First-principles data

Formula  Symmetry  Method  Δn(ω→0) in the IPA  Index of refraction n(λ → ∞) at the independent-particle level
orthorhombic Y2W3O12  Pbcn  r2SCAN with independent particles and HSE06's gap, at long wavelengths  0.005  1.69